Simulation summary

[r²SCAN] Ni3Pt2Ga2 (C2/m): energy above the hull (EAH) = 114 meV per atom, cohesive energy = 4.75 eV per atom, Fermi-level density of states = 0.62 per eV per atom, Sommerfeld parameter γ from the bare DOS at EF = 10.15 mJ/(mol K²), density ρ = 12.88 g/cm³, formation energy E_f calculated with spin–orbit coupling (SOC) = -0.309 eV per atom
[r²SCAN] La8RuIn3 (P6_3mc): energy above the hull (EAH) = 0.0 meV per atom, cohesive energy = 4.23 eV per atom, Fermi-level density of states = 0.55 per eV per atom, Sommerfeld parameter γ from the bare DOS at EF = 15.6 mJ/(mol K²), density ρ = 6.74 g/cm³
[r²SCAN] Fe4Pt5 (I4/mmm): energy above the hull (EAH) = 82 meV per atom, cohesive energy = 5.48 eV per atom, Fermi-level density of states = 0.77 per eV per atom, Sommerfeld parameter γ from the bare DOS at EF = 16.38 mJ/(mol K²), density ρ = 15.57 g/cm³, formation energy E_f calculated with spin–orbit coupling (SOC) = -0.234 eV per atom
[r²SCAN] Eu3UO7 (P-1): energy above the hull (EAH) = 0.0 meV per atom, cohesive energy = 6.31 eV per atom, Fermi-level density of states = 0.95 per eV per atom, Sommerfeld parameter γ from the bare DOS at EF = 24.6 mJ/(mol K²), density ρ = 8.04 g/cm³, formation energy E_f calculated with spin–orbit coupling (SOC) = -3.443 eV per atom